| formula | space group | method | rms atomic displacement of mercury per Cartesian direction at 0 K [angstrom] | rms atomic displacement of germanium per Cartesian direction at 0 K [angstrom] | rms atomic displacement of selenium per Cartesian direction at 0 K [angstrom] |
|---|---|---|---|---|---|
| Hg2GeSe4 | I-4 | r2SCAN+rVV10 | 0.045 | 0.042 | 0.045 |